First-principles data

* PdAgSn4 (P4/mmm): hybrid DFT (HSE06) unit cell volume 144.2 Å³, number of formula units Z 1
* Br1 I1 Na2 (#166): optB88-vdW unit cell volume (hexagonal axes) 361.7 Å³, number of atoms in the cell 12, volume per atom 30.14 Å³
* C2 Hf6 O1 (#162): DFT-PBEsol conventional cell volume (9 atoms) 139.3 Å³, volume per atom 15.47 Å³
* Cu2 Hg1 S2 Te1 (#156): hybrid DFT (HSE06) cell volume 267.9 Å³, number of formula units Z 2, volume per atom 22.32 Å³
* Pb2PuO5 (C2/m): r2SCAN+U unit cell volume (Z = 2) 272.0 Å³
* Ge1 Pt6 Si1 Ta1 (#174): PET-OMAD-S (machine-learned potential) volume of the conventional unit cell 137.9 Å³, number of formula units Z 1
* Br1 Cl3 Fr3 K1 (#38): DFT (r2SCAN) volume of the unit cell 694.4 Å³, number of formula units Z 2, volume per atom 43.40 Å³
* cubic HfO2 (Fm-3m): DFT (r2SCAN) unit cell volume 129.5 Å³, number of atoms in the cell 12
* Cu1 Sr1 (#166): DFT-PBEsol volume of the unit cell (hexagonal axes) 357.8 Å³, number of atoms in the cell 12
* Cs5 Fe3 O6 (#19): r2SCAN+U unit cell volume (Z = 4) 1294 Å³
* N4 Si2 W1 (#187): DFT (r2SCAN) unit-cell volume 78.96 Å³, number of atoms in the cell 7
* Au1 Se2 Sr1 (#12): hybrid DFT (HSE06) (remark: doubtful: the cells may differ in a second way, such as a distortion that only some of them made, so their differences needn't come from the stated change) unit-cell volume 214.5 Å³, number of atoms in the cell 8
* Ca1 Se5 Zn4 (#119): hybrid DFT (HSE06) unit-cell volume 505.5 Å³, number of formula units Z 2
* I4 O3 Ta2 (#214): DFT (r2SCAN) unit cell volume 1229 Å³, number of atoms in the cell 36
* Ba2 Fe1 O4 (#139): DFT (r2SCAN) unit cell volume (Z = 2) 208.7 Å³
* La2 N1 (#123): DFT (LDA) volume of the conventional unit cell (Z = 1) 69.92 Å³
* Al4 Zn1 (#87): DFT (r2SCAN) volume of the conventional unit cell (Z = 2) 157.0 Å³
* La2NiZnC (P4/mmm): HISS cell volume (5 atoms) 105.9 Å³
* Ir1 Mn5 (#65): DFT (r2SCAN) unit cell volume (Z = 2) 168.6 Å³
* Ag2 Bi1 Cs4 P1 (#38): MS0 cell volume V (16 atoms) 646.4 Å³
* Br3 H1 (#11): rev-vdW-DF2 cell volume (8 atoms) 223.3 Å³, volume per atom 27.91 Å³
* hexagonal sodium bismuthide (#194): DFT (r2SCAN) conventional cell volume (8 atoms) 244.5 Å³
* Na2HgSiTe4 (I-42m): DFT-PBEsol unit cell volume (16 atoms) 557.5 Å³, volume per atom 34.84 Å³
* C4 Nb2 Ta1 V1 (#156): DFT (r2SCAN) cell volume V (Z = 1) 98.53 Å³
* Au1 B1 Se2 (#122): DFT-PBEsol cell volume (Z = 4) 296.8 Å³, volume per atom 18.55 Å³
* Mg2HgCdS4 (I-42m): hybrid DFT (HSE06) unit cell volume (16 atoms) 386.1 Å³
* Ca1 H1 Pd1 (#63): DFT (r2SCAN) volume of the unit cell 190.8 Å³, number of formula units Z 4, volume per atom 15.90 Å³
* Bi1 Li8 Pb2 (#166): DFT (r2SCAN) volume of the conventional unit cell (hexagonal axes) 626.3 Å³, number of atoms in the cell 33
* Hf2Ti2CrN4 (Cm): SevenNet-l3i5 (machine-learned potential) cell volume V (Z = 2) 204.7 Å³
* Cs1 H4 Li1 Mg1 (#11): DFT (r2SCAN) unit cell volume (42 atoms) 730.4 Å³
* SnGe (Amm2): GFN1-xTB (tight binding) cell volume V 323.0 Å³, number of formula units Z 8
* O7 Ru1 Y3 (#38): DFT (r2SCAN) unit cell volume 561.0 Å³, number of atoms in the cell 44